DFT results

Ti2InC MAX phase | PBEsol | resistivity of a square wire of width 8 nm at 300 K 18.2 micro-ohm cm